Simulation summary

Formula  Symmetry  Case  Method  Remark  Result
Np3HgCs2S8  R3m, #160  -  r2SCAN+rVV10  -  net spin moment 0.50 μB per atom
F-43m InAs(100) on I-42d ZnSnAs2(100), fit 3  -  -  r2SCAN+rVV10  -  minimum film–substrate interatomic distance 2.42 angstrom
Ru2Mg2Si  P4/mbm, #127  -  r2SCAN meta-GGA  -  plasma frequency ω_p 2.99 eV; Fermi velocity v_F (rms) 3.23 ×10⁵ m/s; product of electrical resistivity ρ and carrier mean free path λ 19.5 ×10⁻¹⁶ Ω m²; minimum plasma energy ħω_p 2.81 eV; maximum Drude plasma frequency 3.32 eV; ρλ product along the best axis 18.2 ×10⁻¹⁶ Ω m²
Bi2ReZr6  P-62m, #189  -  anisotropic Eliashberg theory in PBEsol, with spin-orbit coupling  -  T_c (anisotropic Eliashberg + SOC) 5.2 K
amorphous germanium-arsenic-selenium (20 at.% Ge, 46 at.% As and 34 at.% Se)  -  -  r2SCAN with HSE06's shift  a learned potential made the glass  refractive index at a wavelength of 1550 nm 3.302
BiNiO5As  P-1, #2  -  r2SCAN+U  -  K_0 76 GPa
MnCoMg14O16  Pmmm, #47  -  r2SCAN+U  -  valence-band separation E_v1 − E_v2 within the VBM spin channel 0.12 eV
(11-1)-oriented SnCdCu2Te3S surface  Cm, #8  top layer Te, then Sn, from the bulk band edges  r2SCAN+rVV10  -  CBM depth below vacuum 4.62 eV
C9H7ClF3NO4S  P-1  -  r2SCAN+rVV10  -  volume 10.8 Å3/atom
CeYbCuTe3  Cmcm  -  r2SCAN+rVV10  -  Ce 5d orbital occupancy per atom 2.0; Ce 4f orbital occupancy per atom 1.3; occupied Ce 4f band center relative to the valence band maximum -0.56 eV; Yb 5d orbital occupancy per atom 1.6; Yb 4f orbital occupancy per atom 13.9; occupied Yb 4f band center relative to the valence band maximum -0.06 eV
Mg3BeSeS3  Cm, #8  -  r2SCAN meta-GGA  doubtful  m_h* (harmonic average over directions) 0.801 mₑ
CaSr2N  Immm, #71  -  r2SCAN+rVV10  -  elastic stiffness constant C44 22.2 GPa; elastic stiffness constant C55 5.2 GPa; elastic stiffness constant C66 29.4 GPa